Calculated properties

With r2SCAN+rVV10, we obtain for C$_{13}$H$_{11}$AgClN$_{3}$ in P$\bar{1}$, triclinic a formation energy relative to the convex hull of 255 meV atom⁻¹, a cohesive energy (E$_{coh}$) of 5.00 eV/atom and a theoretical density of 1.97 g cm⁻³.
Calculations on F8 Mn1 Na2 Tl1 in C2/m, monoclinic with r2SCAN+U yield a formation energy relative to the convex hull of 29 meV atom⁻¹, a theoretical density of 4.55 g cm⁻³ and a heat of formation with spin-orbit effects included of -2.615 eV/atom.
Calculations on Mg1 Mn3 Se4 in Pmn2$_{1}$, orthorhombic with r2SCAN+rVV10 yield a formation energy relative to the convex hull of 32 meV atom⁻¹, a cohesive energy (E$_{coh}$) of 3.91 eV/atom and a theoretical density of 4.18 g cm⁻³.
Calculations on C$_{5}$H$_{5}$N$_{5}$ in P2$_{1}$/c, monoclinic with r2SCAN+rVV10 yield a formation energy relative to the convex hull of 347 meV atom⁻¹, a cohesive energy (E$_{coh}$) of 4.79 eV/atom and a theoretical density of 1.60 g cm⁻³.
With r2SCAN+U, we obtain for Mo1 O4 Ta1 in I4$_{1}$md, tetragonal a formation energy relative to the convex hull of 205 meV atom⁻¹, a theoretical density of 8.09 g cm⁻³ and a heat of formation with spin-orbit effects included of -2.517 eV/atom.
With r2SCAN meta-GGA, we obtain for Ruddlesden-Popper Sr$_{2}$HfO$_{4}$ a formation energy relative to the convex hull of 25 meV atom⁻¹, a cohesive energy (E$_{coh}$) of 6.48 eV/atom, a theoretical density of 6.51 g cm⁻³ and a heat of formation with spin-orbit effects included of -3.433 eV/atom.
With r2SCAN+rVV10, we obtain for C$_{14}$H$_{11}$Br$_{2}$N$_{3}$O$_{2}$ in P$\bar{1}$, triclinic a formation energy relative to the convex hull of 404 meV atom⁻¹, a cohesive energy (E$_{coh}$) of 4.91 eV/atom and a theoretical density of 1.87 g cm⁻³.
With r2SCAN meta-GGA, we obtain for Dy3 Hf1 Na3 S8 in R$\bar{3}$m, rhombohedral (remark: 4f levels left out) a formation energy relative to the convex hull of 0.0 meV atom⁻¹, a theoretical density of 4.66 g cm⁻³ and a heat of formation with spin-orbit effects included of -2.073 eV/atom.
Calculations on Br2 I1 O1 Rb5 in Immm, orthorhombic with r2SCAN+rVV10 yield a formation energy relative to the convex hull of 14 meV atom⁻¹, a cohesive energy (E$_{coh}$) of 2.92 eV/atom, a theoretical density of 3.55 g cm⁻³ and a heat of formation with spin-orbit effects included of -1.646 eV/atom.
Calculations on Co2 O6 Pa1 in P$\bar{3}$1m, trigonal with r2SCAN+U yield a formation energy relative to the convex hull of 107 meV atom⁻¹, a theoretical density of 7.67 g cm⁻³ and a heat of formation with spin-orbit effects included of -2.124 eV/atom.
Calculations on S1 Sn1 in I4/m, tetragonal with r2SCAN+rVV10 yield a formation energy relative to the convex hull of 112 meV atom⁻¹, a cohesive energy (E$_{coh}$) of 3.68 eV/atom, a theoretical density of 4.29 g cm⁻³ and a heat of formation with spin-orbit effects included of -0.401 eV/atom. When S1 Sn1 (Pnma) is measured, the cohesive energy is 682 kJ/mol (heats of formation) and the formation enthalpy is -100 kJ/mol (298 K). When S1 Sn1 (herzenbergite, Pnma) is measured, the density is 5.197 g/cm³ (calculated from cell, X-ray).
With r2SCAN meta-GGA, we obtain for F5 Pd1 Y1 in P$\bar{1}$, triclinic a formation energy relative to the convex hull of 117 meV atom⁻¹, a cohesive energy (E$_{coh}$) of 4.85 eV/atom and a theoretical density of 4.19 g cm⁻³.